crystal, symmetry, functional, result
β-MnO2, -, DFT-PBEsol, volume of the conventional unit cell 54.24 Å³; number of atoms in the cell 6; volume per atom 9.040 Å³
Cd2I3Cl, "R-3m, rhombohedral", vdW-DF-cx, volume of the conventional unit cell (hexagonal axes) 1207 Å³; number of formula units Z 6; volume per atom 33.53 Å³
ordered GeSe0.5S0.5, "Pmc2_1, orthorhombic", DFT-HSE06, volume of the conventional unit cell 183.7 Å³; number of atoms in the cell 8
ZrSc2PbO6, "P2_1/c, monoclinic", MACE-MPA-0 (machine-learned potential), volume of the conventional unit cell 282.0 Å³; number of atoms in the cell 20
BeCdSi2N4, "I-4, tetragonal", DFT-r2SCAN, volume of the conventional unit cell (Z = 2) 161.6 Å³
Cu5La, "F-43m, cubic", DFT-PBEsol, volume of the conventional unit cell 355.0 Å³; number of atoms in the cell 24; volume per atom 14.79 Å³
Mo2Ti2CN, "Imm2, orthorhombic", DFT-PBE, volume of the conventional unit cell (12 atoms) 152.8 Å³
HfGe4O10, "C2/m, monoclinic", DFT-r2SCAN, volume of the conventional unit cell (30 atoms) 318.3 Å³; volume per atom 10.61 Å³
SnBaN2, "R-3m, rhombohedral", r²SCAN+rVV10, "volume of the conventional unit cell (hexagonal axes, 12 atoms) 189.5 Å³; volume per atom 15.79 Å³"
Sr2RhGa, R3m, DFT-r2SCAN, volume of the conventional unit cell (hexagonal axes) 395.5 Å³; number of atoms in the cell 12
InOsSc2, "P4/mmm, tetragonal", DFT-r2SCAN, volume of the conventional unit cell (Z = 1) 77.36 Å³; volume per atom 19.34 Å³
full-Heusler SnNi2Sc, -, DFT (LDA), volume of the conventional unit cell 226.9 Å³; number of formula units Z 4